When LaSi3 [#194] is calculated with r2SCAN meta-GGA, the ε_2^inter(0.5 eV) is 51, the ε_2^inter(0.75 eV) is 29, the ε_2^inter(1 eV) is 24, the ε_2^inter(1.25 eV) is 21, the ε_2^inter(1.5 eV) is 25 and the ε_2^inter(2 eV) is 26.

When Sr8Co8O23 [#139] is calculated with r2SCAN meta-GGA, the crystallographic density D_x is 5.73 g cm⁻³, the energy relative to the most stable decomposition products is 80 meV/atom, the cohesive energy of the solid is 5.01 eV/atom and the density of states at the Fermi level is 0.15 per eV per atom.

When Bi substituting for Al in A15 Mo3Al [Pm-3n] (1 in 8) is calculated with rev-vdW-DF2, the DOS within ~0.4 eV of E_F is 0.491 states/eV per atom.

When PbBrCl (lead bromide chloride) [#62] is calculated with r2SCAN+rVV10, the calculated min. direct gap (incl. SOC) is 3.37 eV.

We ran r2SCAN meta-GGA on Y3Co2Zn4 [#12] and found that its electric field gradient (EFG) V_zz at cobalt nuclei is -4.10 ×10²¹ V/m², its electric field gradient asymmetry η at the cobalt nucleus is 0.58, its unsigned quadrupole coupling constant (QCC) of Co is 41.7 MHz and its highest NQR transition frequency for Co is 8.61 MHz.

When Ca2PtGa [#160] is calculated with r2SCAN+rVV10, the ħω_p is 4.37 eV, the square root of the mean-square Fermi velocity is 5.98 ×10⁵ m/s, the ρ_0λ product is 16.5 ×10⁻¹⁶ Ω m², the min. plasma freq. is 4.14 eV, the Drude plasma energy (maximum over directions) is 4.47 eV and the resistivity × MFP along the best axis is 15.9 ×10⁻¹⁶ Ω m².

When the cubic YB12(110)/tetragonal InGaSb2(100) [zincblende (110)] interface is calculated with r2SCAN+rVV10, the shortest distance across the interface is 2.05 Å.

When TaV5Ir2 [P-4m2] is calculated with r2SCAN meta-GGA, the volume-normalized absorption cross section of a small nanosphere in water (400–700 nm) is 9.9 μm²/μm³ and the volume-normalized absorption cross section of a small nanosphere in water (700–1350 nm) is 2.8 μm²/μm³.

We ran MN12-SX on As2SSe2 [#12] (P = 1 GPa) and found that its CBM effective mass is 0.19 m_e.

When the hydrogen interstitial neighboring tantalum substituting for zirconium (H_i–Ta_Zr) in baddeleyite (zirconium oxide) is calculated with PBE0, the charge-state transition level (+2/0) referenced to the VBM is 4.10 eV and the charge-state transition level (0/-1) referenced to the VBM is 5.29 eV.

We ran r2SCAN meta-GGA on Ca3Co4Sn4 [#217] and found that its density of electronic states at ε_F is 0.78 per eV per atom.

We ran r2SCAN+rVV10 on the (30-1) surface of ordered Mg0.5Cd0.5Te0.25Se0.75 [#5] (Mg2Cd2TeSe3-terminated, with Mg2Cd2TeSe3 beneath, from the bulk band edges) and found that its surface EA is 4.16 eV.